At the r2SCAN+rVV10 level, monoclinic Ce2LaK3Se6 (C2/m, monoclinic) shows a total magnetic moment per formula unit of 0.00 μB.